Calculated properties

SrAl6 (P4_2/mnm) / DFT-r2SCAN / cell volume: 284.3 Å³ / number of formula units Z: 2 / volume per atom: 20.31 Å³
TiV3Ru8Ni4 (I4/mmm) / DFT-HSE06 / unit-cell volume (32 atoms): 400.6 Å³